CaGaN in P4<sub>2</sub>/mmc, no. 131 by HISS → unit cell volume 100.6 Å³, number of atoms in the cell 6, volume per atom 16.77 Å³
YPt<sub>2</sub>Ge<sub>2</sub> in I4/mmm, no. 139 by PET-OMat-S (machine-learned potential) → unit-cell volume (10 atoms) 188.6 Å³
CaYAl<sub>4</sub> in F-43m, no. 216 by r2SCAN meta-GGA → volume of the unit cell 494.6 Å³, number of formula units Z 4, volume per atom 20.61 Å³
NaVH<sub>4</sub> in P4/mmm, no. 123 by r2SCAN meta-GGA → conventional cell volume (6 atoms) 50.04 Å³
Sr<sub>2</sub>NF (strontium nitride fluoride) in Fd-3m, no. 227 by DFT-LDA → unit cell volume 1130 Å³, number of atoms in the cell 64
Pb<sub>4</sub>Te<sub>2</sub>SSe in Cm, no. 8 by DFT (PBEsol) → conventional cell volume 586.1 Å³, number of atoms in the cell 16, volume per atom 36.63 Å³
Y<sub>2</sub>MoN<sub>4</sub> in P2<sub>1</sub>2<sub>1</sub>2<sub>1</sub>, no. 19 by r2SCAN meta-GGA → unit cell volume (28 atoms) 377.7 Å³, volume per atom 13.49 Å³
NbPdGa in P6<sub>3</sub>/mmc, no. 194 by r2SCAN meta-GGA → volume of the unit cell (Z = 2) 93.96 Å³